{"formula": "monoclinic Na3Y2AcS6", "sg": "C2/m", "xc": "r2SCAN", "hole mass (normal to the ab plane) [m_e]": 0.91, "hole mass (along a) [m_e]": 2.5, "hole mass (along b) [m_e]": 2.6}
{"formula": "trigonal Ca6Sn2O(0001)", "sg": "P-3m1", "case": "11.3 Å film", "xc": "r2SCAN", "work function [eV]": 3.24}